DFT results

r²SCAN+U run on K2Fe2VO5(PO4) (C2/m) finished: stabilisation energy of spiral magnetic order with respect to the lowest-energy collinear order = 0.6 meV per magnetic atom, spin-spiral rotation angle per unit length = 339 ° per nm, spin-spiral period length 2π/q = 11 Å, deviation from collinearity of the nearest mutually rotated spins in the spin spiral = 83 °